According to r²SCAN, Al2Si2O7 in C2/m has a net moment of 0.00 μB per formula unit.